DFT results

## Sm4PdCu3 (Pmm2), (001) surface, slab: large
the study of adsorption in HSE06+D4 (starting from r2SCAN's structures) results
ΔE_ads(CO) at the HSE06-D4 level: -2.054 eV

## orthorhombic CuFeS₂ (100) (Pna2₁), slab: large
the study of adsorption in HSE06+D4 (starting from r2SCAN's structures) results
ΔE_ads(CO) at the HSE06-D4 level: -0.71 eV

## V2S3 (P21/m), (10-1) surface
the study of adsorption in HSE06+D4 (starting from r2SCAN's structures) results
ΔE_ads(CO) at the HSE06-D4 level: -0.84 eV

## monoclinic In₂Ga₃P₃S₃ (010) (Cm), slab: large
the study of adsorption in HSE06+D4 (starting from r2SCAN's structures) results
ΔE_ads(CO) at the HSE06-D4 level: -0.40 eV